Experiment gives TiMn2 (C14, P63/mmc, Z = 4) a cell volume of 160.3 Å³.